DFT results

At the r2SCAN+rVV10 level, amorphous Ge13S50Te37 (remark: a learned potential made the glass) shows a harmonic heat capacity (100 K) of 0.217 J/(g K), a harmonic heat capacity (150 K) of 0.263 J/(g K), a harmonic heat capacity (200 K) of 0.290 J/(g K), a harmonic heat capacity (250 K) of 0.306 J/(g K), a harmonic heat capacity (300 K) of 0.316 J/(g K) and a harmonic heat capacity (400 K) of 0.327 J/(g K). According to r2SCAN+U, VO$_{2}$ (I4/m, No. 87) has an energy above hull of 60 meV/atom and a density of 3.82 g/cm³. In the lab, VO2 (monoclinic, P21/c) shows a density of 4.65 g/cm³ (X-ray density). According to r2SCAN+rVV10, Na$_{3}$Ca$_{2}$TaSe$_{6}$ (C2/m, No. 12) has an energy above hull of 16 meV/atom, a cohesive energy of 4.24 eV/atom, a density of 4.60 g/cm³ and a formation energy with spin-orbit coupling of -1.537 eV/atom. At the DFT (r2SCAN) level, Hf$_{2}$ZrP (Cmcm, No. 63) shows an absorption of a small sphere in water (400 to 700 nm) of 14 μm²/μm³ and an absorption of a small sphere in water (700 to 1350 nm) of 4.4 μm²/μm³. According to r2SCAN shifted to the HSE06 gap, Y(OH)$_{2}$F (P2$_{1}$/m, No. 11) has a refractive index at long wavelengths of 1.66, an electronic permittivity of 2.76, a refractive index at 589 nm of 1.68, a birefringence at long wavelengths of 0.011, a birefringence at 589 nm of 0.012 and a Abbe number of 70. At the DFT (r2SCAN) level, BaBi$_{2}$Ga$_{2}$O$_{7}$ (C2, No. 5) (remark: signs depend on the cell's orientation) shows a piezoelectric strain coefficient (d14) of 8.0 pC/N, a piezoelectric strain coefficient (d16) of 9.0 pC/N, a piezoelectric strain coefficient (d21) of 1.8 pC/N, a piezoelectric strain coefficient (d22) of -3.5 pC/N, a piezoelectric strain coefficient (d23) of 11.0 pC/N and a piezoelectric strain coefficient (d25) of 0.8 pC/N. At the r2SCAN+rVV10 level, Pt (100) on ScTe (10-10) shows a work of separation of 2.50 J/m², a shortest distance across of 2.50 Å and a contact potential of 2.29 eV. According to the study of doping limits (r2SCAN+rVV10, against HSE06's band edges), ScSbSe$_{3}$ (R3m, No. 160) has a n-type doping limit below the conduction-band bottom of 0.88 eV, a p-type doping limit above the valence-band top of -0.52 eV and a lower doping limit of -0.52 eV. At the DFT (r2SCAN) level, Ta$_{3}$Ag (Cmmm, No. 65) shows a mean Bader basin volume (Ta) of 17.5 Å³ and a mean Bader basin volume (Ag) of 18.6 Å³. At the DFT (r2SCAN) level, Ag2AlF5 (Cmcm) shows a gap slope with pressure of -49.8 meV/GPa, a calculated gap slope with log volume of 3.08 eV, a calculated least direct gap slope with log volume of 2.19 eV and a hydrostatic bulk modulus of 61.7 GPa. At the DFT (r2SCAN) level, InHfIrO$_{6}$ (P4$_{2}$nm, No. 102) shows an energy above hull of 71 meV/atom, a cohesive energy of 5.69 eV/atom, a density of 8.86 g/cm³ and a formation energy with spin-orbit coupling of -2.042 eV/atom. At the DFT (r2SCAN) level, YIrIn$_{4}$ (Cmcm, No. 63) shows a width of hyperbolic range of 0.00 eV and a mean interband ε2 from 800 to 2500 nm of 35. At the a dielectric-dependent hybrid with spin–orbit coupling level, β-AlGaO3/β-Al1.5Ga0.5O3 on β-Al1.5Ga0.5O3(010) shows an electron barrier from the first layer into the second of 0.421 eV, a calculated first layer's gap of 6.50 eV and a calculated second layer's gap of 7.06 eV. At the AM05 level, CdLa$_{3}$O (Pm-3m, No. 221) (uniaxially strained by +2% along [110]) shows a volume of 25 Å³/atom. At the DFT (r2SCAN) level, ilmenite-type ZnTiO$_{3}$ shows a formation energy of -2.7 eV/atom. Measurements on it find a formation enthalpy of -309.1 kcal/mol (298 K). According to r2SCAN+rVV10, Rb$_{6}$O(AsO$_{4}$)Cl (F-43m, No. 216) has an electron effective mass of 0.45 m_e. At the r2SCAN+rVV10 level, FeC6Ge2N6 (P-3) shows a lowest optical phonon at the zone centre (negative if imaginary) of -33.21 cm⁻¹. According to DFT (r2SCAN), Cs$_{2}$PdF$_{6}$ (Fm-3m, No. 225) has a distance to the next valence band of 0.00 eV. At the r2SCAN+rVV10 level, C4H4O4Br2 (C2/c) shows an energy above hull of 132 meV/atom, a cohesive energy of 4.55 eV/atom and a density of 2.70 g/cm³. At the r2SCAN+rVV10 level, C8H5BrN4 (P21/c) shows a field gradient Vzz (Br) of 77.3 ×10²¹ V/m², a field gradient's asymmetry (Br) of 0.12, a quadrupole coupling size (Br) of 577 MHz and a highest NQR line (Br) of 289 MHz. At the r2SCAN+rVV10 level, Ba$_{2}$MnPuS$_{5}$ (Cmc2$_{1}$, No. 36) shows a hole mass (along c) of 2.0 m_e, a hole mass (along a) of 5.2 m_e and a hole mass (along b) of 28 m_e. At the hybrid DFT (HSE06) level, interstitial H in Na3SmBr6 (R-3) (remark: 4f levels left out) shows a transition level above valence band (+1/-1) of 3.30 eV and a transition level below conduction band (+1/-1) of 2.29 eV. According to DFT (r2SCAN), LaFe$_{4}$B (P6/mmm, No. 191) has a mean Bader basin volume (La) of 19.7 Å³, a mean Bader basin volume (Fe) of 13.6 Å³ and a mean Bader basin volume (B) of 10.2 Å³. According to hybrid DFT (HSE06), MgV$_{3}$O$_{8}$ (Cm, No. 8) has a calculated band gap of 1.8 eV. At the HSE06 with spin–orbit coupling level, electrons in the conduction band of Ca$_{3}$(BO$_{3}$)As (P6$_{3}$/mmc, No. 194) shows a Seebeck coefficient at 900 K (doping 1e+18 per cm³) of -572 μV/K, a Seebeck coefficient at 900 K (doping 1e+19 per cm³) of -380 μV/K, a Seebeck coefficient at 900 K (doping 1e+20 per cm³) of -227 μV/K and a Seebeck coefficient at 900 K (doping 1e+21 per cm³) of -130 μV/K. According to DFT (r2SCAN), ScFe$_{2}$Si$_{2}$ (Pbcm, No. 57) has a bulk modulus of 147 GPa. At the DFT (r2SCAN) level, NiAs (P-6m2, No. 187) shows an interband ε2 (0.5 eV) of 139, an interband ε2 (0.75 eV) of 68, an interband ε2 (1 eV) of 35, an interband ε2 (1.25 eV) of 25, an interband ε2 (1.5 eV) of 17 and an interband ε2 (2 eV) of 13. According to DFT (r2SCAN), RbHg(OCN)3 (Pnma) has an electron density of states mass of 2.6 m_e, an effective density of conduction states at 300 K of 1e+20 per cm³, a distance to the next conduction band of 0.00 eV, a hole mass of 6.2 m_e, a hole density of states mass of 11 m_e and an effective density of valence states at 300 K of 8.7e+20 per cm³. At the DFT (r2SCAN) level, Sr3Ag7Ge4 (C2/m) shows a states at the Fermi level per eV per atom of its element (Sr 4d) of 0.36, a states at the Fermi level per eV per atom of its element (Ag 4d) of 0.068, a states at the Fermi level per eV per atom of its element (Ge 4s) of 0.028 and a states at the Fermi level per eV per atom of its element (Ge 4p) of 0.66. At the hybrid DFT (HSE06) level, rhombohedral Ca$_{3}$SiO$_{5}$ (R3m, No. 160) shows a calculated least direct gap of 4.82 eV. At the DFT (r2SCAN) level, Sc$_{2}$Ag (Cmcm, No. 63) shows an interband ε2 (0.5 eV) of 54, an interband ε2 (0.75 eV) of 42, an interband ε2 (1 eV) of 29, an interband ε2 (1.25 eV) of 19, an interband ε2 (1.5 eV) of 17 and an interband ε2 (2 eV) of 14. At the hybrid DFT (HSE06) level, CuTaO$_{3}$F (P-1, No. 2) shows a calculated band gap of 4.2 eV.